DFT results

According to GGA-PBE, ordered Hf0.5Zr0.5N in P3m1 has a unit cell volume (16 atoms) of 190.5 Å³. At the GGA-PBE level, Te-I shows a unit cell volume (3 atoms) of 105.0 Å³ and a volume per atom of 34.99 Å³.